First-principles data

With DFT-PBEsol, we obtain for Ti4Mn3Ru (Pmmm) a total magnetic moment of 1.64 μB per formula unit. With DFT-r2SCAN, we obtain for Ag2Hg2SiSeS4 (P21) a total magnetic moment of 0.00 μB per formula unit. Calculations on NaInS2 (R-3m) with DFT-r2SCAN yield a total magnetic moment of 0.00 μB per formula unit. Calculations on tetragonal La2CoO4 (I4/mmm) with r²SCAN+U yield a total magnetic moment of 0.00 μB per formula unit. With DFT-PBE, we obtain for YMn6Al6 (Immm) a total magnetic moment of 0.00 μB per formula unit. Calculations on La2Sc4Si3O2 (I4/mmm) with DFT-r2SCAN yield a total magnetic moment of 1.48 μB per formula unit. With r²SCAN+U, we obtain for FrCrF6 (C2/m) a total magnetic moment of 1.00 μB per formula unit. With r²SCAN+rVV10, we obtain for KGaAl2SnP4 (P3m1) a total magnetic moment of 0.00 μB per formula unit. Calculations on Li7Si2 (P-3m1) with DFT-r2SCAN yield a total magnetic moment of 0.00 μB per formula unit. Calculations on SrCa3Zr16C12N8 (R-3m) with DFT-r2SCAN yield a total magnetic moment of 0.00 μB per formula unit. Calculations on Y3SiN (Cmcm) with DFT-r2SCAN yield a total magnetic moment of 0.00 μB per formula unit. Calculations on CsCrI3 (Pm-3m) with r²SCAN+rVV10 yield a total magnetic moment of 4.0 μB per formula unit.